When the indium gallium sulfide InGaS2 [R3m] is calculated with r2SCAN+D3(BJ), the unit-cell volume (hexagonal axes) is 572.8 Å³ and the number of formula units Z is 6.

When Cs2NiAs2 [Pmma] is calculated with r²SCAN, the unit-cell volume (Z = 2) is 358.9 Å³.

We ran MACE-MPA-0 (machine-learned potential) on the barium tin titanium oxide BaSnTi2O6 [Pmm2] (remark: doubtful: it relaxed to a cell whose proportions differ from the given one's by over 8%) and found that its unit-cell volume is 152.5 Å³ and its number of formula units Z is 1.

We ran r2SCAN+U+rVV10 on CsCuCl2F [I4/mmm] and found that its unit-cell volume is 464.4 Å³, its number of atoms in the cell is 20 and its volume per atom is 23.22 Å³.

When galena (lead sulfide) [Fm-3m] is calculated with GGA-PBEsol, the unit-cell volume (8 atoms) is 205.5 Å³.

When the Hf-Ga compound Hf2Ga3 [P4/m] is calculated with r²SCAN, the unit-cell volume is 176.8 Å³ and the number of atoms in the cell is 10.

We ran r²SCAN on the yttrium gallium chromium oxide Y3Ga3Cr2O12 [Ia-3d] and found that its unit-cell volume (Z = 8) is 1853 Å³ and its volume per atom is 11.58 Å³.

When the tungsten vanadium selenide W3VSe8 [P-6m2] is calculated with rev-vdW-DF2, the unit-cell volume (12 atoms) is 247.2 Å³.

When the magnesium zinc oxide Mg2ZnO3 [I4/mmm] is calculated with MACE-MPA-0 (machine-learned potential), the unit-cell volume (12 atoms) is 118.1 Å³.

When tin monophosphide [R3m] is calculated with LDA, the unit-cell volume (hexagonal axes) is 300.2 Å³ and the number of formula units Z is 6.

We ran r²SCAN on the rubidium cadmium tin sulfide Rb2CdSnS4 [C2/c] and found that its unit-cell volume is 1939 Å³ and its number of formula units Z is 8.

We ran SevenNet-l3i5 (machine-learned potential) on the potassium silver fluoride KAgF2 [R-3m] and found that its unit-cell volume (hexagonal axes) is 278.7 Å³ and its number of formula units Z is 3.

We ran LDA on the lead zinc selenide PbZnSe2 [P-4m2] and found that its unit-cell volume is 113.9 Å³ and its number of formula units Z is 1.

When LaSeCl [F-43m] is calculated with GGA-PBEsol, the unit-cell volume (12 atoms) is 332.7 Å³.

We ran BLYP on rutile-type iridium oxide and found that its unit-cell volume (Z = 2) is 68.46 Å³ and its volume per atom is 11.41 Å³.

We ran r²SCAN on the cesium niobium sulfide CsNb2S4 [P-6m2] and found that its unit-cell volume (Z = 2) is 347.8 Å³.

When V2B [I4/m] is calculated with r²SCAN, the unit-cell volume (12 atoms) is 125.0 Å³.

We ran r²SCAN on the sodium actinium platinum oxide NaAc2PtO6 [P2_1/c] and found that its unit-cell volume (Z = 2) is 280.2 Å³ and its volume per atom is 14.01 Å³.

When In3BP4 [P-4m2] is calculated with GFN1-xTB (tight binding), the unit-cell volume (8 atoms) is 181.3 Å³.

When the Ti-Ru-Al compound Ti4Ru3Al [P4/mmm] is calculated with HISS, the unit-cell volume is 115.6 Å³ and the number of formula units Z is 1.

We ran r2SCAN+rVV10 on Ba2SnTeS5 [Cmc21] and found that its unit-cell volume is 1004 Å³ and its number of atoms in the cell is 36.

When Ag40GaSb7S32 [Cm] is calculated with r2SCANh, the unit-cell volume is 3427 Å³ and the number of atoms in the cell is 160.

When BGa3Al3Sb7 [R3m] is calculated with r²SCAN, the unit-cell volume (hexagonal axes) is 1163 Å³ and the number of formula units Z is 3.

When Na4SnSe4 [P-421c] is calculated with GGA-PBE, the unit-cell volume is 504.7 Å³ and the number of atoms in the cell is 18.

We ran AM05 on CsLiCdSe2 [I-4m2] and found that its unit-cell volume is 284.6 Å³ and its number of formula units Z is 2.

When the Mo-Fe-Ga compound MoFeGa [I4mm] is calculated with HSEsol (remark: doubtful), the unit-cell volume (Z = 2) is 75.23 Å³.

When In3Sb3SeTe2S6 [Cm] is calculated with PBE+D3, the unit-cell volume (30 atoms) is 786.9 Å³ and the volume per atom is 26.23 Å³.

We ran PET-MAD-S 1.6 (machine-learned potential) on Zr4Pt4SnGeSi2 [Pm] and found that its unit-cell volume is 237.7 Å³ and its number of formula units Z is 1.

When HfMoCN [P3m1] is calculated with GGA-PBEsol, the unit-cell volume is 42.86 Å³ and the number of atoms in the cell is 4.

We ran r2SCAN+D3 on BiSeCl [Pnma] and found that its unit-cell volume (12 atoms) is 336.4 Å³.

When Sc5RhPd3Cu [P4/nmm] is calculated with r²SCAN, the unit-cell volume (20 atoms) is 350.2 Å³.

When Ca3GaO [Pm-3m] is calculated with MACE-MPA-0 (machine-learned potential), the unit-cell volume (5 atoms) is 111.2 Å³ and the volume per atom is 22.24 Å³.